{"compound": "C32H30N2O8", "space_group": "P1", "method": "r2SCAN+rVV10", "volume [Å³ per atom]": 9.5}
{"compound": "MgZn2AsClI2", "space_group": "Pm", "method": "HSE", "volume [Å³ per atom]": 31.0}
{"compound": "SrNiSi2", "space_group": "R-3m", "method": "r2SCAN+rVV10", "volume [Å³ per atom]": 18.8}
{"compound": "La3Rh2Ag2Si4", "space_group": "Immm", "method": "r²SCAN", "volume [Å³ per atom]": 20.6}
{"compound": "Fe5B2Ge", "space_group": "I4/mcm", "method": "MACE-MPA-0 (machine-learned potential)", "volume [Å³ per atom]": 10.1}
{"compound": "lutetium nickel borocarbide", "space_group": "I4/mmm", "system": "+1% uniaxial strain along [001]", "method": "HSE", "volume [Å³ per atom]": 10.4}
{"compound": "YMn4Ga4Al4", "space_group": "I4/mmm", "method": "r²SCAN", "volume [Å³ per atom]": 15.6}
{"compound": "ordered PbSe0.5Te0.5", "space_group": "R-3m", "system": "+3% biaxial strain in the (0001) plane", "method": "optB88-vdW", "volume [Å³ per atom]": 34.8}
{"compound": "ordered In0.5Ga0.5P", "space_group": "P3m1", "system": "3 + 3 superlattice", "method": "GGA-PBEsol", "volume [Å³ per atom]": 22.7}
{"compound": "PtAu4", "space_group": "Immm", "method": "r²SCAN", "volume [Å³ per atom]": 17.0}
{"compound": "LaRuGeN", "space_group": "P4/nmm", "method": "GGA-PBEsol", "volume [Å³ per atom]": 17.0}
{"compound": "AgCu2Ru5", "space_group": "Cm", "method": "PET-OMat-S (machine-learned potential)", "volume [Å³ per atom]": 13.9}